Crystal	Symmetry	Theory	Result
Hg3Zn2TeS4	Imm2	r²SCAN+rVV10	unit cell volume (20 atoms) 484.4 Å³
Ir7Ge	Fm-3m, no. 225	PBEsol	unit cell volume (Z = 4) 450.4 Å³
NiCu2O4	I4_1/a, no. 88	LDA	unit cell volume 253.0 Å³; number of atoms in the cell 28
BiO(NO3)	Aem2, no. 39	r²SCAN+rVV10	unit cell volume 313.2 Å³; number of formula units Z 4
LaGaGe	I4_1md, no. 109	r2SCAN	unit cell volume 280.8 Å³; number of formula units Z 4; volume per atom 23.40 Å³
GaAlPSb	Pmm2, no. 25	PBEsol	unit cell volume 97.29 Å³; number of formula units Z 1
CeMn(AsO4)2	I-4m2, no. 119	r²SCAN+U	unit cell volume 310.6 Å³; number of atoms in the cell 24
Sn3GeS8	C2, no. 5	PBEsol	unit cell volume 641.4 Å³; number of formula units Z 2; volume per atom 26.73 Å³
Mg2GaTi9N12	P-3m1, no. 164	r2SCAN	unit cell volume (24 atoms) 228.2 Å³
ScCoAl2	P4/mmm	PBEsol	unit cell volume 59.95 Å³; number of atoms in the cell 4
Ba5SrLa2Cd8	I4/mmm, no. 139	r2SCAN	unit cell volume 1127 Å³; number of formula units Z 2
K2Ra2V3F12	P3m1, no. 156	r²SCAN+U	unit cell volume (19 atoms) 290.3 Å³